Computed values

With PET-OMat-S+D3(BJ) (machine-learned potential), we obtain for a neutral indium-on-selenium antisite (site 5 of 6) in ordered In₀.₆₂₅Ga₀.₃₇₅Te₀.₂₅Se₀.₇₅ (P3m1, trigonal) (48-atom supercell, referenced to the pure elements) a formation energy of 2.1 eV. With DFT-PBEsol, we obtain for a neutral ruthenium vacancy (site 1 of 2) in Y-Ru-Au compound Y₅Ru₂Au (Fmmm, orthorhombic) (32-atom supercell, referenced to the pure elements) a formation energy of 1.1 eV. Calculations on a neutral selenium-on-tellurium antisite in SeTeW (Pmmn, orthorhombic) (24-atom supercell, referenced to the pure elements) with MACE-MPA-0 (machine-learned potential) (remark: doubtful: it includes the strain energy of another functional's geometry) yield a formation energy of -0.7 eV. Calculations on a neutral aluminum vacancy (13-fold site) in Co-Al compound CoAl₃ (Cmcm, orthorhombic) (Co-rich case, periodic cell with 24 atoms) with BEEF-vdW (remark: doubtful: it includes the strain energy of another functional's geometry) yield a formation energy of 1.2 eV. Calculations on a neutral aluminum vacancy (next to 1 As and 3 Sb) in ordered In₀.₅Al₀.₅As₀.₂₅Sb₀.₇₅ (P3m1, trigonal) (32-atom supercell, referenced to the pure elements) with DFT-PBEsol (remark: doubtful) yield a formation energy of 2.4 eV. With DFT-PBEsol, we obtain for a neutral Ta interstitial in Sr2TaO4 (I4/mmm) (35-atom cell, from the pure elements) (remark: doubtful) a formation energy of 6.1 eV. Calculations on a neutral nitrogen interstitial defect in Ti₂AlC (titanium aluminum carbide) (R-3m, rhombohedral) (28-atom supercell, referenced to the pure elements) with DFT-HSE06 (remark: doubtful: it includes the strain energy of another functional's geometry) yield a formation energy of -0.9 eV. Calculations on a neutral tungsten vacancy in Ta-W compound Ta₅W (Cmmm, orthorhombic) (Ta-rich case, periodic cell with 24 atoms) with TM (remark: doubtful: it includes the strain energy of another functional's geometry) yield a formation energy of 3.6 eV. Calculations on a neutral P vacancy in BeCdSn2P4 (I-4) (P-rich) with DFT-r2SCAN yield a formation energy of 1.7 eV. Calculations on a neutral Mg vacancy in BaMg2 (P63/mmc) (Mg-rich) with r2SCAN+rVV10 yield a formation energy of 0.9 eV. Calculations on a neutral silver vacancy in Ag₂AsCuSe₄ (I-4, tetragonal) (silver-rich environment) with r2SCAN+rVV10 yield a formation energy of 0.3 eV. With optB86b-vdW, we obtain for a neutral bromine vacancy in Br₂ClIn₂K (I4/mmm, tetragonal) (30-atom supercell, referenced to the pure elements) (remark: doubtful: it includes the strain energy of another functional's geometry) a formation energy of 3.2 eV. Calculations on a neutral B interstitial in SnBiSe (P3m1) (24-atom cell, from the pure elements) with r2SCAN+rVV10 yield a formation energy of 2.5 eV. With DFT-HSE06, we obtain for a neutral sulfur-on-selenium antisite (next to 3 Pb and 3 Sn) in Pb₃S₃Se₂Sn₂ (Cm, monoclinic) (30-atom supercell, referenced to the pure elements) a formation energy of 0.1 eV. With DFT-r2SCAN, we obtain for a neutral As vacancy in ZnAs2 (I4122) (24-atom cell, As-rich) a formation energy of 1.9 eV. With SevenNet-0 (machine-learned potential), we obtain for a neutral arsenic vacancy (site 3 of 7) in InGa₄Al₂As₇ (indium gallium aluminum arsenide) (R3m, rhombohedral) (42-atom supercell, referenced to the pure elements) a formation energy of 3.4 eV. With PET-OMat-S (machine-learned potential), we obtain for a neutral beryllium vacancy (site 2 of 2) in BeCdZn₂S₄ (beryllium cadmium zinc sulfide) (Cm, monoclinic) (32-atom supercell, referenced to the pure elements) a formation energy of 3.1 eV. Calculations on a neutral Ar interstitial in Ba2Mg4Sn3Sb (P-4m2) (30-atom cell, from the pure elements) with PET-OMAD-S (machine-learned potential) yield a formation energy of 2.8 eV. With DFT-PBEsol, we obtain for a neutral Mg vacancy (next to 10 Mg and 2 Ni) in Mg5Ni (P-62m) (36-atom cell, Ni-rich) a formation energy of 0.6 eV. With r2SCAN+D3(BJ), we obtain for a neutral tin-on-selenium antisite (next to 1 Pd and 2 Sn) in PdSnSe₄ (palladium tin selenide) (C2/m, monoclinic) (36-atom supercell, referenced to the pure elements) a formation energy of 1.1 eV. With r2SCAN+rVV10, we obtain for a neutral selenium vacancy in CaSnSe₂ (calcium tin selenide) (R-3m, rhombohedral) (selenium-rich environment) a formation energy of 3.3 eV. With DFT-r2SCAN, we obtain for a neutral boron vacancy in B₆CaO₁₈Sr₆Zr (R-3, rhombohedral) (boron-rich environment) a formation energy of 8.6 eV. With vdW-DF3-opt1, we obtain for a neutral sulfur interstitial in CuHgIS (Pna2₁, orthorhombic) (32-atom supercell, referenced to the pure elements) (remark: doubtful: it includes the strain energy of another functional's geometry) a formation energy of 0.7 eV. With DFT-r2SCAN, we obtain for a neutral gallium-on-iridium antisite (8-fold site) in La-Ir-Ga compound La₃Ir₃Ga₂ (P2₁/m, monoclinic) (32-atom supercell, referenced to the pure elements) a formation energy of 0.6 eV.